Crystal & Space group & Functional & Remark & Formation energy per atom [eV/atom] \\
\hline
Cu4NiS5 & I-4 & LDA & doubtful: it includes the strain energy of another functional's geometry & -0.28 \\